HSE06 run on ullmannite-type IrSbSe finished: volume of the conventional unit cell (Z = 4) = 236.9 Å³
MACE-MPA-0 (machine-learned potential) run on Cu2AuSb [F-43m] finished: cell volume (Z = 4) = 274.2 Å³
r2SCAN+D3(BJ) run on RbKAuAs [Amm2] finished: unit cell volume = 484.6 Å³, number of formula units Z = 4
r2SCAN+rVV10 run on PtI2 [P4_2/m, #84] finished: unit cell volume (Z = 4) = 411.4 Å³, volume per atom = 34.28 Å³
r2SCAN run on Ti3Ga4 [Immm, #71] finished: unit-cell volume (14 atoms) = 220.6 Å³
PBEsol run on ZnIr2Sn2 [P-3m1] finished: cell volume (Z = 1) = 89.53 Å³
r2SCAN run on Sr2Ag2ZrSe2S3 [C2/m] finished: unit cell volume (Z = 2) = 475.3 Å³
optB88-vdW run on Pt5Cu3 [P4/mmm, #123] finished: cell volume = 116.3 Å³, number of atoms in the cell = 8